First-principles data

C12H12Ho2N2O16 [P-1] by r2SCAN+rVV10 → ratio of bulk modulus to shear modulus 2.10, longitudinal speed of sound 4.41 km/s, sound velocity v_T (shear mode) 2.38 km/s, average sound velocity 2.66 km/s, Θ_D 372 K, minimum lattice thermal conductivity 1.1 W m-1 K-1
ZrAsO4 [Cm] by DFT (r2SCAN) → ratio of bulk modulus to shear modulus 1.72, longitudinal speed of sound 5.42 km/s, sound velocity v_T (shear mode) 3.11 km/s, average sound velocity 3.45 km/s, Θ_D 418 K, minimum lattice thermal conductivity 1.1 W m-1 K-1
rhombohedral Ba3Gd4O9 [R3, No. 146] by DFT (r2SCAN) → ratio of bulk modulus to shear modulus 2.39, longitudinal speed of sound 4.86 km/s, sound velocity v_T (shear mode) 2.52 km/s, average sound velocity 2.82 km/s, Θ_D 322 K, minimum lattice thermal conductivity 0.81 W m-1 K-1
monoclinic Ba2Pd(AsO4)2 [C2/m, No. 12] by DFT (r2SCAN) → ratio of bulk modulus to shear modulus 2.78, longitudinal speed of sound 4.21 km/s, sound velocity v_T (shear mode) 2.08 km/s, average sound velocity 2.33 km/s, Θ_D 267 K, minimum lattice thermal conductivity 0.69 W m-1 K-1
Ca2Au2Ga [Immm] by DFT (r2SCAN) (remark: metallic, and in good metals electrons carry most of the heat) → ratio of bulk modulus to shear modulus 3.34, longitudinal speed of sound 3.36 km/s, sound velocity v_T (shear mode) 1.56 km/s, average sound velocity 1.75 km/s, Θ_D 183 K, minimum lattice thermal conductivity 0.44 W m-1 K-1
La6Ge2SeS3 [C2/m] by r2SCAN+rVV10 (remark: metallic, and in good metals electrons carry most of the heat) → ratio of bulk modulus to shear modulus 1.74, longitudinal speed of sound 4.72 km/s, sound velocity v_T (shear mode) 2.69 km/s, average sound velocity 2.99 km/s, Θ_D 294 K, minimum lattice thermal conductivity 0.61 W m-1 K-1
Sr4Pd3Zn [Pmm2] by DFT (r2SCAN) (remark: metallic, and in good metals electrons carry most of the heat) → ratio of bulk modulus to shear modulus 2.13, longitudinal speed of sound 3.31 km/s, sound velocity v_T (shear mode) 1.78 km/s, average sound velocity 1.99 km/s, Θ_D 194 K, minimum lattice thermal conductivity 0.41 W m-1 K-1
Cd3BeS4 [I-42m] by DFT (r2SCAN) → ratio of bulk modulus to shear modulus 2.76, longitudinal speed of sound 4.76 km/s, sound velocity v_T (shear mode) 2.35 km/s, average sound velocity 2.64 km/s, Θ_D 280 K, minimum lattice thermal conductivity 0.67 W m-1 K-1
KHPO3F [P21] by DFT (r2SCAN) → ratio of bulk modulus to shear modulus 2.33, longitudinal speed of sound 3.85 km/s, sound velocity v_T (shear mode) 2.01 km/s, average sound velocity 2.25 km/s, Θ_D 279 K, minimum lattice thermal conductivity 0.76 W m-1 K-1
trigonal BiAlSbO6 [P-31c, No. 163] by DFT (r2SCAN) (remark: metallic, and in good metals electrons carry most of the heat) → ratio of bulk modulus to shear modulus 1.82, longitudinal speed of sound 6.34 km/s, sound velocity v_T (shear mode) 3.57 km/s, average sound velocity 3.97 km/s, Θ_D 517 K, minimum lattice thermal conductivity 1.4 W m-1 K-1
Pt3GaSi2 [P21/m] by DFT (r2SCAN) (remark: metallic, and in good metals electrons carry most of the heat) → ratio of bulk modulus to shear modulus 3.70, longitudinal speed of sound 4.32 km/s, sound velocity v_T (shear mode) 1.92 km/s, average sound velocity 2.17 km/s, Θ_D 260 K, minimum lattice thermal conductivity 0.74 W m-1 K-1
monoclinic AgGa9Al2 [C2/m, No. 12] by DFT (r2SCAN) (remark: metallic, and in good metals electrons carry most of the heat) → ratio of bulk modulus to shear modulus 3.11, longitudinal speed of sound 3.85 km/s, sound velocity v_T (shear mode) 1.83 km/s, average sound velocity 2.05 km/s, Θ_D 234 K, minimum lattice thermal conductivity 0.61 W m-1 K-1
tetragonal CrFe4Rh5 [P4/mmm, No. 123] by DFT (r2SCAN) (remark: metallic, and in good metals electrons carry most of the heat) → ratio of bulk modulus to shear modulus 2.17, longitudinal speed of sound 5.87 km/s, sound velocity v_T (shear mode) 3.14 km/s, average sound velocity 3.50 km/s, Θ_D 438 K, minimum lattice thermal conductivity 1.2 W m-1 K-1
monoclinic Pt2AuGa4 [C2/m, No. 12] by DFT (r2SCAN) (remark: metallic, and in good metals electrons carry most of the heat) → ratio of bulk modulus to shear modulus 5.20, longitudinal speed of sound 3.66 km/s, sound velocity v_T (shear mode) 1.43 km/s, average sound velocity 1.62 km/s, Θ_D 185 K, minimum lattice thermal conductivity 0.54 W m-1 K-1
cubic La6In2NF [Fm-3m, No. 225] by r2SCAN+rVV10 (remark: metallic, and in good metals electrons carry most of the heat) → ratio of bulk modulus to shear modulus 1.72, longitudinal speed of sound 4.06 km/s, sound velocity v_T (shear mode) 2.33 km/s, average sound velocity 2.58 km/s, Θ_D 258 K, minimum lattice thermal conductivity 0.54 W m-1 K-1
YZn6Ga2 [P4/mmm] by DFT (r2SCAN) (remark: metallic, and in good metals electrons carry most of the heat) → ratio of bulk modulus to shear modulus 1.95, longitudinal speed of sound 4.56 km/s, sound velocity v_T (shear mode) 2.52 km/s, average sound velocity 2.81 km/s, Θ_D 330 K, minimum lattice thermal conductivity 0.83 W m-1 K-1